{"compound": "Ag₇CdMnIn₇Te₁₂Se₄", "space_group": "#1", "method": "r2SCAN+rVV10", "unit-cell volume [Å³]": 1018, "number of atoms in the cell": 32}
{"compound": "SiCl₃", "space_group": "#148", "method": "PET-OMAD-S+D3(BJ) (machine-learned potential)", "cell volume (hexagonal axes, 24 atoms) [Å³]": 649.5}
{"compound": "Ba₂CuO₂Cl", "space_group": "#166", "method": "AM05", "unit cell volume (hexagonal axes, Z = 3) [Å³]": 448.0, "volume per atom [Å³]": 24.89}
{"compound": "Hf₈ON₂", "space_group": "#12", "method": "r2SCAN", "unit cell volume (22 atoms) [Å³]": 367.0}
{"compound": "TiTaRu2", "space_group": "P4/mmm", "method": "PBE", "cell volume (Z = 1) [Å³]": 61.06, "volume per atom [Å³]": 15.27}
{"compound": "Ca₂LaAgF₈", "space_group": "#139", "method": "r2SCAN", "unit cell volume (Z = 2) [Å³]": 350.9, "volume per atom [Å³]": 14.62}
{"compound": "TiCrMn2", "space_group": "Fm-3m", "method": "r2SCAN", "volume of the unit cell [Å³]": 223.0, "number of formula units Z": 4, "volume per atom [Å³]": 13.94}
{"compound": "antimonselite (Sb₂Se₃)", "method": "rev-vdW-DF2", "unit-cell volume (20 atoms) [Å³]": 547.1}
{"compound": "Na₂YAgI₆", "space_group": "#146", "method": "SOGGA", "conventional cell volume (hexagonal axes) [Å³]": 1113, "number of atoms in the cell": 30}
{"compound": "Ba₄PbAt₄", "space_group": "#12", "method": "PBEsol", "unit cell volume [Å³]": 900.8, "number of atoms in the cell": 18, "volume per atom [Å³]": 50.04}
{"compound": "MgHgS₂", "space_group": "#115", "method": "PBEsol", "conventional cell volume [Å³]": 95.56, "number of formula units Z": 1}
{"compound": "KNi₂F₈", "space_group": "#2", "method": "r2SCAN+rVV10", "cell volume V [Å³]": 144.3, "number of formula units Z": 1}
{"compound": "Nb₄VMo", "space_group": "#164", "method": "r2SCAN+SOC", "unit-cell volume (Z = 1) [Å³]": 100.8}
{"compound": "Hf5Sn2Te4S8", "space_group": "C2/m", "method": "r2SCAN+rVV10", "conventional cell volume [Å³]": 1019, "number of atoms in the cell": 38}
{"compound": "rutile (TiO₂)", "method": "MACE-MPA-0 (machine-learned potential)", "unit cell volume (6 atoms) [Å³]": 64.08}
{"compound": "AsS", "space_group": "#15", "method": "LDA", "cell volume [Å³]": 717.2, "number of atoms in the cell": 32}
{"compound": "MnPdPt₂O₆", "space_group": "#146", "method": "r2SCAN+U", "cell volume V (hexagonal axes) [Å³]": 349.8, "number of formula units Z": 3}
{"compound": "ZrCCl₈", "space_group": "#2", "method": "r2SCAN", "unit-cell volume (20 atoms) [Å³]": 604.4, "volume per atom [Å³]": 30.22}
{"compound": "GeSi₃O₈", "space_group": "#12", "method": "PBE", "unit cell volume [Å³]": 204.0, "number of formula units Z": 2}
{"compound": "Ba₂TiSnS₆", "space_group": "#225", "method": "mBEEF", "volume of the conventional unit cell [Å³]": 962.0, "number of formula units Z": 4}
{"compound": "Mg2B2O5", "space_group": "P21/c", "method": "r2SCAN", "conventional cell volume [Å³]": 341.3, "number of atoms in the cell": 36}
{"compound": "Ni₅Pd₃Cu₄Sn₄", "space_group": "#47", "method": "r2SCAN", "unit cell volume [Å³]": 222.7, "number of atoms in the cell": 16}
{"compound": "La₂Pt₃Cd₃", "space_group": "#38", "method": "MACE-MPA-0 (machine-learned potential)", "conventional cell volume [Å³]": 378.2, "number of atoms in the cell": 16}
{"compound": "InGaO3", "space_group": "R32", "method": "PBEsol", "unit-cell volume (hexagonal axes) [Å³]": 336.4, "number of atoms in the cell": 30}